DFT results

| Crystal | Symmetry | Case | Functional | Result |
|---|---|---|---|---|
| Ba2MgCl6 | P21/c | - | PET-MAD, harmonic, on a structure that the potential relaxed and DFT didn't | upper edge divided by lower edge of the lowest-frequency gap in the phonon spectrum computed with a machine-learning force field (1 without a gap) 1.06; zero-point energy from a machine-learned potential 27.0 meV atom⁻¹; MLIP vibrational entropy S_vib at 298 K 342.9 J/(mol K) |
| K2WSe4 | Pnma | element: K | a learned potential, harmonic, on a structure that the potential relaxed and DFT didn't | upper edge divided by lower edge of the lowest-frequency gap in the phonon spectrum computed with a machine-learning force field (1 without a gap) 1.1; zero-point energy from a machine-learned potential 23.2 meV atom⁻¹; MLIP vibrational entropy S_vib at 298 K 315.0 J/(mol K); average vibrational frequency of K from a machine-learning potential 93 cm⁻¹; rms displacement of K along one axis at 298 K from a machine-learned potential 0.190 Å |